YTi31C31H [P4mm] | r²SCAN | net magnetic moment per formula unit: 0.00 μB
Mn7Ir6 [I4/mmm] | r²SCAN | magnetic moment: 0.00 μB per formula unit
Pt₆UY [P4/mmm, no. 123] | r²SCAN | net magnetic moment: 1.6 μB/formula unit
orthorhombic FeYbO₃ | PBEsol (remark: doubtful; other calculations of this phase find no net moment) | magnetic moment per formula unit: 3.51 μB
Ru₄Mn₂MoZr [R3̄m, no. 166] | LDA (remark: another spin order may be lower) | total spin moment per formula unit: 7.83 μB
TcFr₃O₃ [P2₁/m, no. 11] | r2SCAN+rVV10 | net moment: 0.00 μB per formula unit
GeSe₃ [P1, no. 1] | r2SCAN+rVV10 | total magnetic moment: 0.00 μB/formula unit
Sn₅Ga₃Ir₈Ta₈Li₃ [R3m, no. 160] | r²SCAN | net magnetic moment per formula unit: 0.00 μB
Ni₅Fe₄Ge₃ [I4̄m2, no. 119] | PBEsol | total spin moment: 10.37 μB per formula unit
BeCo₂Si [Fm3̄m, no. 225] | r²SCAN | total spin moment: 0.00 μB per formula unit
In₃BiTe₆ [P3m1, no. 156] | r2SCAN+rVV10 | net magnetic moment: 0.00 μB per formula unit
GeS2 [I-42d] | HSE06 | magnetic moment per formula unit: 0.00 μB
CdCu₂GeS₄ [Pc, no. 7] | r2SCAN+rVV10 | net magnetic moment per formula unit: 0.00 μB
TiNi6Pt4ZnAl8 [I4/mmm] | r²SCAN | magnetic moment: 0.00 μB per formula unit
Ti4Fe3 [P6/mmm] | PBE | magnetic moment per formula unit: 0.00 μB
In3Al2N5 [Pna21] | r²SCAN | magnetic moment: 0.00 μB per formula unit
Ir2Co3PtAl2 [Pmmm] | PBEsol (remark: another spin order may be lower) | magnetic moment per formula unit: 4.69 μB
SnNi₈ [I4/mmm, no. 139] | PBEsol | total magnetic moment: 2.54 μB/formula unit
AlGa₅Mn₆ [Cmmm, no. 65] | r²SCAN | total spin moment: 0.00 μB/formula unit
half-Heusler SnPtTi | optB86b-vdW | total magnetic moment per formula unit: 0.00 μB
MgRb₂GeTe₄ [I4̄2m, no. 121] | r2SCAN+rVV10 | net moment: 0.00 μB/formula unit
Pd₆EuLa [P4/mmm, no. 123] | r²SCAN (remark: the magnetic order is undecided) | magnetic moment: 0.00 μB/formula unit
NiBa₃O₄ [R3̄c, no. 167] | WC | net moment: 2.0 μB/formula unit
Na₂SO₃ [P3̄, no. 147] | r²SCAN | net moment per formula unit: 0.00 μB